Simulation summary

formula & symmetry & method & result \\
\hline
Zn$_4$MgO$_5$ & No. 156 & HSE06 & volume of the conventional unit cell 238.4 Å³; number of formula units Z 2; volume per atom 11.92 Å³ \\
Ti2RhPtAl2 & P-6m2 & rev-vdW-DF2 & volume of the conventional unit cell (Z = 1) 89.47 Å³ \\
cubic spinel In$_2$ZnO$_4$ & - & PBEsol & volume of the conventional unit cell (56 atoms) 710.1 Å³ \\
Zn$_2$Cd$_3$TeSe$_4$ & No. 1 & HSE06+D3 & volume of the conventional unit cell 263.3 Å³; number of atoms in the cell 10; volume per atom 26.33 Å³ \\
RhYP & No. 187 & PBEsol & volume of the conventional unit cell (Z = 1) 54.12 Å³ \\
ZrK$_2$Rb$_2$Po$_4$ & No. 112 & r²SCAN & volume of the conventional unit cell 3426 Å³; number of atoms in the cell 72; volume per atom 47.59 Å³ \\
Ba$_2$Si$_5$N$_8$ & No. 31 & r²SCAN & volume of the conventional unit cell (Z = 2) 378.3 Å³; volume per atom 12.61 Å³ \\
Ag$_2$IrMg$_6$ & No. 164 & BEEF-vdW & volume of the conventional unit cell (9 atoms) 171.4 Å³ \\
Mn$_2$HgSSe$_2$ & No. 44 & PBE & volume of the conventional unit cell 313.4 Å³; number of atoms in the cell 12; volume per atom 26.12 Å³ \\
NbTi$_2$Ge & No. 123 & r²SCAN & volume of the conventional unit cell 65.48 Å³; number of formula units Z 1 \\
CuTaS3 & Pnma & r²SCAN & volume of the conventional unit cell (Z = 4) 398.2 Å³; volume per atom 19.91 Å³ \\
α-V$_2$O$_5$ & No. 59 & r²SCAN & volume of the conventional unit cell (14 atoms) 178.4 Å³ \\
LuAuSi & P-6m2 & PBE & volume of the conventional unit cell 115.9 Å³; number of atoms in the cell 6; volume per atom 19.32 Å³ \\
MgMnIn$_2$F$_6$ & No. 225 & MACE-MPA-0 (machine-learned potential) & volume of the conventional unit cell 609.5 Å³; number of formula units Z 4 \\
Pb$_4$TeS$_3$ & No. 221 & PET-OMAD-S (machine-learned potential) & volume of the conventional unit cell (8 atoms) 224.3 Å³ \\
CsCrBr3 & C2/m & r²SCAN+rVV10 & volume of the conventional unit cell (20 atoms) 624.0 Å³ \\